First-principles data

ZnAg<sub>3</sub>Ca<sub>2</sub> (space group Fmmm, orthorhombic) / r2SCAN / E above hull 33 meV/atom / cohesive energy per atom 2.64 eV/atom / density of states at the Fermi level 0.48 per eV per atom / unenhanced Sommerfeld coefficient γ 6.72 mJ/(mol K²) / density 5.65 g/cc
Ir<sub>7</sub>Fe (space group Fm-3m, cubic), at 5 GPa / PBEsol+DMFT (remark: not the ground state) / Sommerfeld parameter γ 27.584 mJ/(mol K²)
Au<sub>4</sub>YLa<sub>3</sub> (space group P4/mmm, tetragonal) / r2SCAN / E above hull 63 meV/atom / cohesive energy per atom 4.55 eV/atom / density of states at the Fermi level 0.74 per eV per atom / unenhanced Sommerfeld coefficient γ 14.00 mJ/(mol K²) / density 10.4 g/cc / ΔE<sub>f</sub> with SOC -0.872 eV/atom
Ga<sub>2</sub>InIr (space group Cmcm, orthorhombic) / r2SCAN / E above hull 29 meV/atom / cohesive energy per atom 4.15 eV/atom / density of states at the Fermi level 0.29 per eV per atom / unenhanced Sommerfeld coefficient γ 2.76 mJ/(mol K²) / density 10.55 g/cc / ΔE<sub>f</sub> with SOC -0.344 eV/atom
MgY2Al (space group Fm-3m) / r2SCAN / softest optical mode frequency at q = 0 (negative if unstable) 159.9 1/cm / orientation-averaged linear thermal expansion coefficient α<sub>L</sub>(300 K) 11.42 10⁻⁶/K / Grüneisen parameter at room temperature 1.236 / C<sub>p</sub> at room temperature 96.60 J/(mol K) / S_298.15 135.00 J/(mol K)
antiperovskite PbSr<sub>3</sub>O (space group Pm-3m, cubic) / r2SCAN+rVV10 / E above hull 0.0 meV/atom / cohesive energy per atom 4.06 eV/atom / density of states at the Fermi level 0.003 per eV per atom / unenhanced Sommerfeld coefficient γ 0.035 mJ/(mol K²) / density 5.94 g/cc / ΔE<sub>f</sub> with SOC -1.711 eV/atom
In<sub>3</sub>Co<sub>3</sub>Pd<sub>2</sub> (space group P-62m, hexagonal), keeping the Pd<sub>2</sub>Au<sub>3</sub>In<sub>3</sub> lattice / PBEsol+DMFT / Sommerfeld parameter γ 162.48 mJ/(mol K²)
zirconium digermanide (ZrGe2) (space group Cmcm, orthorhombic) / ab initio molecular dynamics (r2SCAN, at a learned potential's melting point) / ΔH<sub>fus</sub> (AIMD) 108.3 kJ/mol / ΔV<sub>fus</sub>/V<sub>solid</sub> 11.7 % / volume per atom of the crystalline phase at the predicted melting temperature (DFT-MD) 19.48 Å³/atom / AIMD liquid density at the calculated melting point 6.02 g/cc / mean self-diffusion coefficient D of the liquid at the calculated melting temperature from ab initio molecular dynamics 3.3 10⁻⁵ cm²/s / AIMD density of states at the Fermi level of the liquid at the calculated melting point 0.58 per eV and atom
Sc6C2PSe3 (space group C2/m) / r2SCAN / E above hull 16 meV/atom / cohesive energy per atom 5.73 eV/atom / density of states at the Fermi level 0.20 per eV per atom / unenhanced Sommerfeld coefficient γ 5.8 mJ/(mol K²) / density 4.46 g/cc
Rh<sub>5</sub>Sb (space group Cmmm, orthorhombic) / r2SCAN / E above hull 56 meV/atom / cohesive energy per atom 5.09 eV/atom / density of states at the Fermi level 1.07 per eV per atom / unenhanced Sommerfeld coefficient γ 15.06 mJ/(mol K²) / density 12.03 g/cc / ΔE<sub>f</sub> with SOC -0.127 eV/atom
Fe2Pd5Cu (space group I4/mmm) / r2SCAN / E above hull 21 meV/atom / cohesive energy per atom 4.36 eV/atom / density of states at the Fermi level 0.33 per eV per atom / unenhanced Sommerfeld coefficient γ 6.24 mJ/(mol K²) / density 10.49 g/cc
Ga<sub>12</sub>AuY<sub>3</sub> (space group P4/mmm, tetragonal) / r2SCAN / E above hull 116 meV/atom / cohesive energy per atom 3.49 eV/atom / density of states at the Fermi level 0.33 per eV per atom / unenhanced Sommerfeld coefficient γ 12.6 mJ/(mol K²) / density 7.16 g/cc / ΔE<sub>f</sub> with SOC -0.375 eV/atom
PtYGeSi (space group Cmcm, orthorhombic) / r2SCAN / E above hull 0.0 meV/atom / cohesive energy per atom 5.60 eV/atom / density of states at the Fermi level 0.26 per eV per atom / unenhanced Sommerfeld coefficient γ 2.44 mJ/(mol K²) / density 8.50 g/cc / ΔE<sub>f</sub> with SOC -1.006 eV/atom
Pd<sub>2</sub>Sc<sub>3</sub> (space group P4/mbm, tetragonal) / r2SCAN / E above hull 56 meV/atom / cohesive energy per atom 4.76 eV/atom / density of states at the Fermi level 0.69 per eV per atom / unenhanced Sommerfeld coefficient γ 8.15 mJ/(mol K²) / density 5.83 g/cc
Zr2Mo2C3 (space group C2/m) / PBEsol+DMFT at 600 K with a fixed double counting / magnetic-ion contribution to the states at the poorer edge of the DMFT gap (0 if there is no gap or a wide band sets it) 0.00 % / electronic heat capacity coefficient by DMFT 8.638 mJ/(mol K²)
NiSi<sub>5</sub> (space group P-3m1, trigonal), temperature: melting, phases: both / ab initio molecular dynamics (r2SCAN, at a learned potential's melting point) / ΔH<sub>fus</sub> (AIMD) 232.2 kJ/mol / ΔV<sub>fus</sub>/V<sub>solid</sub> -5.3 % / AIMD liquid density at the calculated melting point 3.27 g/cc / mean self-diffusion coefficient D of the liquid at the calculated melting temperature from ab initio molecular dynamics 5.9 10⁻⁵ cm²/s / AIMD density of states at the Fermi level of the liquid at the calculated melting point 0.40 per eV and atom / volume per atom of the crystalline phase at the predicted melting temperature (DFT-MD) 17.78 Å³/atom
amorphous Ge<sub>32</sub>S<sub>68</sub> / r2SCAN+rVV10 (remark: a learned potential made the glass) / phonon entropy S<sub>ph</sub> (T = 300 K) 3.67 k_B per atom / zero-point vibrational energy 43.2 meV/atom
HfTiCoIn (space group P4mm) / PBEsol+DMFT / Sommerfeld parameter γ 14.328 mJ/(mol K²)
Ca<sub>2</sub>BaF<sub>6</sub> (space group C2/m, monoclinic) / r2SCAN / constant-volume heat capacity at 50 K 52.2 J/(mol K) / constant-volume heat capacity at 100 K 112.5 J/(mol K) / constant-volume heat capacity at 200 K 177.3 J/(mol K) / constant-volume heat capacity at 298 K 200.7 J/(mol K) / constant-volume heat capacity at 600 K 217.8 J/(mol K) / constant-volume heat capacity at 1000 K 222.3 J/(mol K)
antiperovskite InTi<sub>3</sub>C / PBEsol+DMFT at 600 K with a fixed double counting / magnetic-ion contribution to the states at the poorer edge of the DMFT gap (0 if there is no gap or a wide band sets it) 0.00 % / electronic heat capacity coefficient by DMFT 10.15 mJ/(mol K²)
La2Cu4Ga3Ge (space group P-4m2) / r2SCAN / E above hull 49 meV/atom / cohesive energy per atom 4.07 eV/atom / density of states at the Fermi level 0.49 per eV per atom / unenhanced Sommerfeld coefficient γ 11.5 mJ/(mol K²) / density 7.39 g/cc
VWMoSe6 (space group P3m1), on the lattice of NbWMoSe6 / PBEsol+DMFT / Sommerfeld parameter γ 15.507 mJ/(mol K²)
TiBeCsTe<sub>3</sub> (space group P2<sub>1</sub>/m, monoclinic) / r2SCAN+rVV10 / E above hull 29 meV/atom / cohesive energy per atom 3.71 eV/atom / density of states at the Fermi level 0.09 per eV per atom / unenhanced Sommerfeld coefficient γ 1.32 mJ/(mol K²) / density 4.99 g/cc / ΔE<sub>f</sub> with SOC -0.850 eV/atom
Sn<sub>2</sub>InNi<sub>4</sub>Sb (space group Pmm2, orthorhombic), keeping the Au<sub>4</sub>InSn<sub>2</sub>Sb lattice / PBEsol+DMFT (remark: doubtful: a control may not isolate what it is meant to, or may not be quite as described) / Sommerfeld parameter γ 20.336 mJ/(mol K²)